| Crystal | Symmetry | Method | Remark | Dominant facet family's share of the equilibrium crystal shape (ECS) area [%] |
|---|---|---|---|---|
| orthorhombic MgTi₃N₄ | Cmmm, #65 | r²SCAN | 100% if the elements aren't told apart | 66 |